Compound & Symmetry & System & Functional & Remark & Result \\
\hline
Sr$_4$Ag$_3$Au$_5$ & Pm, #6 & - & r2SCAN & - & ⟨V$_{Bader}$⟩(Sr) 19.3 Å³; ⟨V$_{Bader}$⟩(Ag) 24.5 Å³; ⟨V$_{Bader}$⟩(Au) 29.5 Å³ \\
VMoAu & C2/m, #12 & - & r2SCAN & metallic, and in good metals electrons carry most of the heat & bulk/shear modulus ratio 3.12; speed of longitudinal sound waves 4.52 km s⁻¹; transverse elastic wave velocity v$_t$ 2.14 km s⁻¹; mean acoustic wave velocity 2.41 km s⁻¹; Debye temperature θ$_D$ 286 K; κ$_{ph}$,min 0.78 W m⁻¹ K⁻¹ \\
Zr$_2$FeGe & P2$_1$/m, #11 & - & r²SCAN with spin–orbit coupling & - & magneto-crystalline anisotropy energy density K$_{MCA}$ 0.78 MJ/m³; magnetic anisotropy energy (MAE) 0.36 meV per magnetic atom \\
Lu4Po3S4 & C2/m & - & r²SCAN+rVV10 & - & Bader partial charge averaged over Lu sites 1.91 e; Bader partial charge averaged over Po sites -0.77 e; Bader partial charge averaged over S sites -1.33 e \\
Y$_2$ZrPd$_9$ & P4/mmm, #123 & - & r2SCAN & - & reflectivity at 450 nm 59 %; reflectivity at 550 nm 58 %; reflectivity at 633 nm 55 %; reflectivity at 650 nm 54 % \\
LaVO4 & P21/c & on the r2SCAN structure & PBE0 & - & calculated minimum direct band gap 6.03 eV \\
CsBaBi & F$\bar{4}$3m, #216 & - & HSE06 with spin-orbit coupling & - & calculated band gap 1.49 eV \\
BaGa$_7$ & C2/m, #12 & - & r2SCAN & elastically unstable & C$_{11}$ 85.1 GPa; C$_{12}$ 33.6 GPa; C$_{13}$ 40.0 GPa; C$_{22}$ 105 GPa; C$_{23}$ 39.0 GPa; C$_{33}$ 52.8 GPa \\
Pnnm CuSe2(010) on Pm-3m ScAl3(111) & - & - & r²SCAN+rVV10 & - & work of separation 1.86 J m⁻²; shortest interatomic distance across the interface 2.37 Å; Φ(film) − Φ(substrate) 0.808 eV \\
Ni$_2$Co(PO$_4$)$_2$ & P2$_1$, #4 & - & r²SCAN+U & - & average spin moment m$_s$ per Co site including the moments it induces 3 μ_B \\
Ba$_3$Sc$_2$F$_{12}$ & P4/mbm, #127 & T = 300 K & r2SCAN & - & frequency below which phonons contribute 50% of κ$_L$ in 100 nm grains 53 cm-1; frequency below which phonons contribute 90% of κ$_L$ in 100 nm grains 278 cm-1 \\
Fm-3m Al(111) on C2/m MnPS3(001) & - & - & r²SCAN+rVV10 & - & shortest interatomic distance across the interface 3.22 Å; interfacial dipole -0.06 eV \\
BaCaMnS3 & Cmcm & - & r²SCAN+rVV10 & - & ⟨V$_{Bader}$⟩(Ba) 26.8 Å³; ⟨V$_{Bader}$⟩(Ca) 12.9 Å³; ⟨V$_{Bader}$⟩(Mn) 13.1 Å³; ⟨V$_{Bader}$⟩(S) 31.6 Å³ \\
L12 ScAl$_3$ & Pm$\bar{3}$m, #221 & - & r2SCAN & - & average volume per atom 17.1 Å³/atom \\
CH7NO & Pbca & - & r²SCAN+rVV10 & - & m$_e$* (DOS) 1.0 m₀; effective DOS N$_c$ (T = 300 K) 2.7e+19 cm⁻³; CB1–CB2 separation 0.05 eV; hole effective mass 7.2 m₀; hole density-of-states effective mass 8.5 m₀; N$_v$ at 300 K 6.2e+20 cm⁻³ \\
C$_{10}$H$_{13}$N$_2$O$_7$Re & P$\bar{1}$, #2 & - & r²SCAN+rVV10 & - & ⟨V$_{Bader}$⟩(N) 11.8 Å³; ⟨V$_{Bader}$⟩(H) 5.1 Å³; ⟨V$_{Bader}$⟩(Re) 14.1 Å³; ⟨V$_{Bader}$⟩(C) 8.1 Å³; ⟨V$_{Bader}$⟩(O) 17.3 Å³ \\
La$_3$CuN & P4/mbm, #127 & - & r²SCAN+rVV10 & - & d$_{NN}$(La–N) 2.55 Å; d$_{NN}$(La–Cu) 3.12 Å \\
ordered BeTe$_{0.75}$Se$_{0.25}$ & P$\bar{4}$m2, #115 & - & r2SCAN & - & CBM effective mass 0.40 m₀ \\
IrAsS & Pca2$_1$, #29 & p-type carriers & HSE06 with spin–orbit coupling & - & Seebeck coefficient at 300 K and a carrier concentration of 1e+18 cm⁻³ 636 μV K⁻¹; Seebeck coefficient at 300 K and a carrier concentration of 1e+19 cm⁻³ 438 μV K⁻¹; Seebeck coefficient at 300 K and a carrier concentration of 1e+20 cm⁻³ 247 μV K⁻¹; Seebeck coefficient at 300 K and a carrier concentration of 1e+21 cm⁻³ 91 μV K⁻¹ \\
La$_3$Ni$_4$Ga$_4$ & I$\bar{4}$3m, #217 & - & r2SCAN & - & shear modulus of elasticity 39.3 GPa; modulus of elasticity 104 GPa; Poisson ratio 0.32; crystallographic density D$_x$ 7.41 g cm⁻³; bulk modulus under hydrostatic loading 96.0 GPa; A$_U$ 0.00 \\
AgInS$_2$ & P$\bar{4}$m2, #115 & - & derived from AMSET without the carriers' screening of phonons (r²SCAN's bands fitted to HSE06's, with spin-orbit coupling), and from the phonons' Boltzmann equation (r²SCAN) & - & maximum n-type thermoelectric figure of merit at 600 K (κ$_L$ scaled from 300 K) 0.357 \\
Nb$_2$PtAl$_3$ & Cmmm, #65 & - & HISS & without LO-TO splitting & highest-frequency Γ mode without LO–TO splitting 353 cm-1 \\
YBS$_3$ & C2/m, #12 & - & GW (G0W0@HSE06) & - & calculated minimum direct energy gap 3.148 eV \\
Ge$_2$P$_2$S$_6$ & Pc, #7 & T = 300 K & r²SCAN+rVV10 & - & median speed of heat-carrying phonons along the highest-κ direction 1.6 km s⁻¹; median phonon scattering time for heat-carrying modes in the direction of best heat conduction 12 ps \\
SrPdNiGa$_5$ & Imm2, #44 & - & PBEsol & - & lattice parameter along the a axis 4.024 Å; unit-cell parameter b 7.141 Å; cell length c 9.907 Å; crystallographic density D$_x$ 7.015 g cm⁻³; average nearest-neighbor distance ⟨d$_{NN}$⟩ 2.502 Å; distance from nickel to the closest atom in its first coordination shell 2.272 Å \\
Cr$_3$Mn & P4/mmm, #123 & - & r2SCAN & - & shortest Cr–Cr distance 2.59 Å; d$_{NN}$(Cr–Mn) 2.61 Å \\
Y$_3$MgCu$_3$ & Cmcm, #63 & - & r2SCAN & - & plasma frequency 3.32 eV; v$_F$,rms 3.42 ×10⁵ m/s; ρλ 16.8 ×10⁻¹⁶ Ω m²; minimum plasma energy ħω_p 2.12 eV; maximum plasma energy ħω_p 4.27 eV; ρλ along the most favorable axis 11.3 ×10⁻¹⁶ Ω m² \\
chalcopyrite AgAlSe$_2$ & - & - & G0W0@r²SCAN (with r²SCAN's spin-orbit coupling added) & - & smallest vertical gap minus band gap by single-shot GW including spin-orbit effects 0.00 eV \\
CaLa$_2$InN & P4/mmm, #123 & - & r²SCAN+rVV10 & - & principal component of the electric field gradient at the calcium site -5.90 ×10²¹ V/m²; quadrupole asymmetry parameter for calcium 0.00; absolute value of the nuclear quadrupole coupling constant of calcium 5.82 MHz; highest Ca NQR frequency 1.25 MHz; principal component of the electric field gradient at the lanthanum site -24.4 ×10²¹ V/m²; quadrupole asymmetry parameter for lanthanum 0.18 \\
MoNi$_7$ & P$\bar{6}$m2, #187 & +1% equibiaxial strain in (0001) & HSE06 & - & average DOS within approximately ±0.2 eV of the Fermi level 0.539 states/eV per atom; strain energy 2.753 meV/atom; avg. in-plane stress (+ = tension) 3.974 GPa \\
tetragonal LaYZn₂As₂O₂ & No. 99 & - & r2SCAN & - & principal component of the electric field gradient at the zinc site 0.91 ×10²¹ V/m²; quadrupole asymmetry parameter for zinc 0.81; absolute value of the nuclear quadrupole coupling constant of zinc 2.67 MHz; highest Zn NQR frequency 0.729 MHz; principal component of the electric field gradient at the oxygen site -1.20 ×10²¹ V/m²; quadrupole asymmetry parameter for oxygen 0.18 \\
Ca$_2$Al$_2$O$_5$ & Fmmm, #69 & T = 300 K & r2SCAN & - & κ$_L$ along a in a single 100 nm grain 4.3 W m⁻¹ K⁻¹; intragrain lattice thermal conductivity along b for a grain size of 100 nm 3.6 W m⁻¹ K⁻¹; lattice thermal conductivity κ$_L$ of an individual 100 nm crystallite along the c axis 4.0 W m⁻¹ K⁻¹ \\